Computed values

double perovskite strontium aluminum tantalate (Fm-3m, no. 225) was studied in revTPSS, where its formation energy equals -3.1 eV per atom.